DFT results

NpOTe in P4/nmm, no. 129 | r2SCAN meta-GGA | conventional cell volume 137.3 Å³ | number of formula units Z 2
NdMo6As2S6 in R-3, no. 148 | r2SCAN meta-GGA | conventional cell volume (hexagonal axes) 855.9 Å³ | number of atoms in the cell 45
Pt3AgCu4 in Pmm2, no. 25 | SG4 | conventional cell volume (Z = 1) 108.1 Å³
HfZr5Ru4 in P4/mmm, no. 123 | r2SCAN meta-GGA | conventional cell volume 183.4 Å³ | number of formula units Z 1 | volume per atom 18.34 Å³
Ti2Co3Ag in R-3m, no. 166 | EAM (force field) | conventional cell volume (hexagonal axes) 260.2 Å³ | number of atoms in the cell 18
Ti2Ru4RhAl3 in P4mm, no. 99 | PET-OMat-S (machine-learned potential) | conventional cell volume 140.2 Å³ | number of atoms in the cell 10
MnAlO3 in R-3, no. 148 | DFT (PBEsol) (remark: not the ground state) | conventional cell volume (hexagonal axes) 278.4 Å³ | number of formula units Z 6
Y3Rh2CuIn3 in P-62m, no. 189 | DFT (PBEsol) | conventional cell volume 182.9 Å³ | number of atoms in the cell 9
SnGeSiO6 in Cc, no. 9 | SevenNet-0 (machine-learned potential) | conventional cell volume 473.0 Å³ | number of atoms in the cell 36
LiMo3Te6 in P-3m1 | vdW-DF-C09 | conventional cell volume 236.3 Å³ | number of formula units Z 1
Gd2Si2O7 in C2/m | SevenNet-l3i5+D3(BJ) (machine-learned potential) | conventional cell volume (22 atoms) 297.9 Å³ | volume per atom 13.54 Å³
WMoSi4 in Cmme, no. 67 | DFT (PBE) | conventional cell volume 329.7 Å³ | number of formula units Z 4
SrMg2SnH8 in P-3m1, no. 164 | PET-OMat-S (machine-learned potential) | conventional cell volume (12 atoms) 199.1 Å³
Sc3PO2 in C2/c | MACE-MPA-0 (machine-learned potential) | conventional cell volume (24 atoms) 319.6 Å³
Zn4CdS4Se in I-4, no. 82 | r2SCAN meta-GGA | conventional cell volume 424.6 Å³ | number of atoms in the cell 20
Y3Ni2CuAl3 in P-62m, no. 189 | r2SCAN meta-GGA | conventional cell volume 164.8 Å³ | number of atoms in the cell 9
TaO2 in I4_1/a, no. 88 | MACE-MPA-0 (machine-learned potential) | conventional cell volume 572.3 Å³ | number of atoms in the cell 48
MnPdPt2O6 in Cmmm, no. 65 | DFT (PBEsol) (remark: not the ground state) | conventional cell volume 223.8 Å³ | number of atoms in the cell 20 | volume per atom 11.19 Å³
ZnAl3GeN5 in P2_1, no. 4 | HSE06 hybrid DFT | conventional cell volume 430.4 Å³ | number of formula units Z 4 | volume per atom 10.76 Å³
Ti7CdB12Sb in P3m1, no. 156 | r2SCAN meta-GGA | conventional cell volume (Z = 1) 215.2 Å³
Ca2H3AsO6 in P-62m, no. 189 | DFT (PBEsol) | conventional cell volume (12 atoms) 128.3 Å³
Zr3SeS2 in R32, no. 155 | r2SCAN+D3(BJ)-ATM | conventional cell volume (hexagonal axes, Z = 3) 332.1 Å³ | volume per atom 18.45 Å³
AgCdAsS3 in Cc | r2SCAN meta-GGA | conventional cell volume 541.5 Å³ | number of atoms in the cell 24
CaRu2BSnSi in P4mm | r2SCAN meta-GGA | conventional cell volume (6 atoms) 99.79 Å³ | volume per atom 16.63 Å³
Hf3N4 in R-3m, no. 166 | r2SCAN meta-GGA | conventional cell volume (hexagonal axes, Z = 3) 251.9 Å³
MgPdO3 in P6_3/mmc, no. 194 | DFT (PBEsol) | conventional cell volume 157.0 Å³ | number of formula units Z 2
Nb2SiS in P-6m2 | DFT (PBEsol) | conventional cell volume (Z = 1) 62.84 Å³ | volume per atom 15.71 Å³
Sr3LaBi3 in C2, no. 5 | r2SCAN+rVV10 | conventional cell volume 1014 Å³ | number of atoms in the cell 28
Ru2CoSn in P4_2/mmc, no. 131 | DFT (PBEsol) | conventional cell volume 227.7 Å³ | number of atoms in the cell 16
LaCuAl4Si2 in P4/mmm, no. 123 | DFT (PBEsol) | conventional cell volume (8 atoms) 141.7 Å³
ScBr3 in Pm-3m, no. 221 | PET-MAD-S 1.6 (machine-learned potential) | conventional cell volume (Z = 1) 147.8 Å³
Ta4AlGe in I422, no. 97 | DFT (PBEsol) | conventional cell volume 199.4 Å³ | number of atoms in the cell 12 | volume per atom 16.61 Å³